orthorhombic Ni3Au5 [Cmmm] was studied in r²SCAN, where its formation energy from the elements equals 0.13 eV atom⁻¹.

Within r2SCAN+rVV10, Na3ScCl6 [P21/c] is found to have a formation energy from the elements of -2.30 eV atom⁻¹.

Within r²SCAN, cubic Ir2FeAl [Fm-3m] is found to have a formation energy from the elements of -0.61 eV atom⁻¹.

monoclinic IrNb15N16 [Cm] (non-spin-polarized) was studied in r²SCAN, where its formation energy from the elements equals -1.14 eV atom⁻¹.